First-principles data

We ran r²SCAN and r²SCAN+rVV10 on Ba2CdAs2 [Cmc2_1] (remark: signs depend on the cell's orientation) and found that its linear electrooptic coefficient r13 (ionic term) is 0.64 pm/V, its linear electrooptic coefficient r33 (ionic term) is -1.79 pm/V, its linear electrooptic coefficient r51 (ionic term) is 0.26 pm/V, its linear electrooptic coefficient r23 (ionic term) is 0.58 pm/V and its linear electrooptic coefficient r42 (ionic term) is -0.03 pm/V. When defect chalcopyrite zinc indium telluride is calculated with r²SCAN and r²SCAN+rVV10 (remark: signs depend on the cell's orientation), the linear electrooptic coefficient r63 (ionic term) is 0.84 pm/V, the linear electrooptic coefficient r41 (ionic term) is 0.22 pm/V, the linear electrooptic coefficient r51 (ionic term) is 0.35 pm/V and the linear electrooptic coefficient r13 (ionic term) is 0.17 pm/V.